Computed values

r²SCAN+U predicts that Na₂Fe(PO₄)F (space group Pbcn) has a cell volume V of 846.7 Å³, a number of formula units Z of 8 and a volume per atom of 11.76 Å³. DFT (PBEsol) predicts that Mg₂PdAl (space group P4/mmm) has a cell volume V of 66.97 Å³, a number of formula units Z of 1 and a volume per atom of 16.74 Å³. r²SCAN+rVV10 gives selenious anhydride (space group P2₁2₁2₁) a cell volume V of 171.7 Å³, a number of atoms in the cell of 12 and a volume per atom of 14.31 Å³. r²SCAN+rVV10 predicts that Cs₂LiScBr₆ (space group P6₃mc) has a cell volume V of 628.6 Å³, a number of atoms in the cell of 20 and a volume per atom of 31.43 Å³. r²SCAN+U+rVV10 predicts that MnPO4 (space group C2/c) has a cell volume V of 259.4 Å³ and a number of atoms in the cell of 24. PBE+U gives SrCrOF4 (space group Fdd2) a cell volume V (Z = 16) of 1550 Å³. r²SCAN+rVV10 gives PtIrBr₇ (space group P1̄) a cell volume V (Z = 2) of 479.5 Å³. HSE06 hybrid DFT predicts that ordered RbAl₀.₇₅Ga₀.₂₅Si₀.₅Ge₀.₅ (space group Imm2) has a cell volume V of 735.5 Å³ and a number of atoms in the cell of 24. r2SCAN meta-GGA predicts that ScMn₂Fe₄Sn₆ (space group Cmmm) has a cell volume V (Z = 2) of 456.0 Å³. DFT (PBEsol) predicts that La2NiAlO6 (space group P4/mmm) has a cell volume V of 107.8 Å³ and a number of formula units Z of 1. revPBE gives W₃Ru (space group Pm3̄n) a cell volume V of 127.3 Å³ and a number of formula units Z of 2. PET-MAD-S 1.6 (machine-learned potential) predicts that W₄Nb₂C₃Si₃ (space group P3m1) has a cell volume V (Z = 1) of 155.3 Å³. PET-OMAD-S+D3(BJ) (machine-learned potential) predicts that CsRbIn₂Cl₆ (space group Cm) has a cell volume V of 652.2 Å³, a number of formula units Z of 2 and a volume per atom of 32.61 Å³. HISS gives TiWAl (space group Fmm2) a cell volume V of 565.4 Å³ and a number of formula units Z of 12. PET-OMAD-S (machine-learned potential) gives Pb₃ZnSeTe₃ (space group Amm2) a cell volume V (16 atoms) of 502.4 Å³. DFT-LDA gives Ni₇Si (space group P6̄m2) a cell volume V of 80.42 Å³ and a number of atoms in the cell of 8. GAM predicts that Ba3Sr3Pb2SiGe3 (space group C2) has a cell volume V of 873.5 Å³, a number of formula units Z of 2 and a volume per atom of 36.40 Å³. r²SCAN+rVV10 predicts that YSb₂ (space group Pnma) has a cell volume V (12 atoms) of 327.4 Å³. r²SCAN+D3(BJ)-ATM predicts that Nb₃Mo₁₃ (space group Pm3̄m) has a cell volume V (16 atoms) of 254.1 Å³. r²SCAN+rVV10 predicts that PtSnF7 (space group C2/c) has a cell volume V of 864.7 Å³ and a number of atoms in the cell of 72. HSE06 hybrid DFT predicts that Ta₂Nb₂Fe (space group I4/mmm) has a cell volume V (Z = 2) of 167.1 Å³ and a volume per atom of 16.71 Å³. r2SCAN meta-GGA predicts that La₅Y₃ (space group Pmmm) has a cell volume V (8 atoms) of 290.7 Å³ and a volume per atom of 36.34 Å³. rigid-ion Morse (force field) gives tin(IV) oxide (space group P6₂22) a cell volume V (Z = 3) of 216.3 Å³ and a volume per atom of 24.03 Å³. r2SCAN meta-GGA gives SiO2 (space group Cmc21) a cell volume V (72 atoms) of 1227 Å³. MACE-MPA-0 (machine-learned potential) predicts that ordered Zn₀.₂₅Cd₀.₅Hg₀.₂₅Te (space group P4̄2m) has a cell volume V of 279.9 Å³, a number of atoms in the cell of 8 and a volume per atom of 34.99 Å³. DFT (PBEsol) predicts that In₃AsS₂ (space group Immm) has a cell volume V (12 atoms) of 263.1 Å³. CHGNet 0.3.0 (machine-learned potential) gives NaTaO3 (space group R3c) a cell volume V (hexagonal axes) of 365.6 Å³ and a number of formula units Z of 6. r2SCAN meta-GGA gives ordered Ta₀.₂₅Nb₀.₇₅O₂ (space group Immm) a cell volume V of 283.8 Å³, a number of atoms in the cell of 24 and a volume per atom of 11.83 Å³. r2SCAN meta-GGA predicts that Hf2TaTiN2 (space group Amm2) has a cell volume V of 168.9 Å³, a number of formula units Z of 2 and a volume per atom of 14.08 Å³. r²SCAN+rVV10 predicts that BaSn(PO4)2 (space group C2/m) has a cell volume V of 333.8 Å³, a number of atoms in the cell of 24 and a volume per atom of 13.91 Å³. PET-OMAD-S (machine-learned potential) predicts that Pt₄Zn₃Au (space group Fmm2) has a cell volume V (32 atoms) of 469.5 Å³. DFT (PBEsol) gives LiAg₂Cd (space group Fm3̄m) a cell volume V of 269.6 Å³ and a number of atoms in the cell of 16.